With MS0, we obtain for hexagonal ZrPtIn (space group P63/mmc, hexagonal) a volume of the conventional unit cell (Z = 2) of 114.5 Å³ and a volume per atom of 19.08 Å³.
With B3LYP, we obtain for cubic caesium germanium bromide (space group Pm-3m, cubic) a unit-cell volume of 184.0 Å³, a number of atoms in the cell of 5 and a volume per atom of 36.79 Å³.
With DFT-PBEsol, we obtain for tetragonal CdNiSnSe4 (space group I-4, tetragonal) (remark: not the ground state) a unit cell volume of 354.5 Å³, a number of atoms in the cell of 14 and a volume per atom of 25.32 Å³.
With DFT-PBEsol, we obtain for Cd2HgZnS4 (space group P3m1) a unit cell volume of 188.3 Å³ and a number of formula units Z of 1.
Calculations on δ-molybdenum mononitride (space group P63mc, hexagonal) with TPSS yield a cell volume V (Z = 8) of 162.0 Å³.
With PET-OMat-S (machine-learned potential), we obtain for tetragonal BaNiAuP (space group P4/nmm, tetragonal) a unit cell volume (8 atoms) of 177.5 Å³.
With DFT (LDA), we obtain for trigonal Sn4HfGe3 (space group P3m1, trigonal) a cell volume of 235.4 Å³, a number of atoms in the cell of 8 and a volume per atom of 29.43 Å³.
With DFT-r2SCAN, we obtain for orthorhombic Lu3Ir3Ga8 (space group Immm, orthorhombic) a cell volume (Z = 2) of 487.8 Å³.
With r2SCAN+D4, we obtain for rhombohedral bismuth triselenide (space group R-3c, rhombohedral) a unit cell volume (hexagonal axes) of 931.5 Å³ and a number of atoms in the cell of 30.
With DFT (LDA), we obtain for orthorhombic I (space group Cmce) a volume of the conventional unit cell (8 atoms) of 289.3 Å³.
With r2SCAN+rVV10, we obtain for trigonal SrMnWO6 (space group P312, trigonal) a volume of the conventional unit cell of 118.1 Å³ and a number of atoms in the cell of 9.
With DFT-PBEsol, we obtain for monoclinic Ca2VPtO6 (space group C2/m, monoclinic) a volume of the conventional unit cell of 217.6 Å³ and a number of atoms in the cell of 20.